Simulation summary

Ca5Ni3 in C2/m, No. 12 by r2SCAN -> volume of the conventional unit cell 849.0 Å³, number of atoms in the cell 32
MnFeCoGe2 in Pmma, No. 51 by r2SCAN -> volume of the conventional unit cell (10 atoms) 138.6 Å³, volume per atom 13.86 Å³
Rb3TlMn2Cl9 in P-3m1 by r2SCAN+U+rVV10 -> volume of the conventional unit cell 414.6 Å³, number of atoms in the cell 15
melilite-type Be2Y2SiO7 by HSE06 -> volume of the conventional unit cell (24 atoms) 251.3 Å³
Be4SiP4 in P-43m, No. 215 by r2SCAN -> volume of the conventional unit cell 131.7 Å³, number of atoms in the cell 9, volume per atom 14.63 Å³
In6BAs7 in R3m, No. 160 by r2SCAN -> volume of the conventional unit cell (hexagonal axes) 1114 Å³, number of formula units Z 3
SnGe2N4 in I-42d, No. 122 by r2SCAN -> volume of the conventional unit cell 347.5 Å³, number of atoms in the cell 28
Ge2Bi2Te5 in Cm, No. 8 by PBEsol -> volume of the conventional unit cell (Z = 2) 563.5 Å³, volume per atom 31.30 Å³
O3-type sodium cobalt oxide by r2SCAN -> volume of the conventional unit cell (hexagonal axes) 111.3 Å³, number of atoms in the cell 12, volume per atom 9.274 Å³
CsAu3Te2 in P-3m1, No. 164 by PBEsol -> volume of the conventional unit cell (Z = 1) 196.8 Å³
Ba2Pd6GeAs in R-3m, No. 166 by r2SCAN -> volume of the conventional unit cell (hexagonal axes) 653.1 Å³, number of formula units Z 3
C16 Zr2Ni by r2SCAN -> volume of the conventional unit cell 219.5 Å³, number of atoms in the cell 12, volume per atom 18.29 Å³